Simulation summary

MnSb₂O₆Te (C2/c) by r2SCAN+U -> total magnetic moment per formula unit 0.00 μB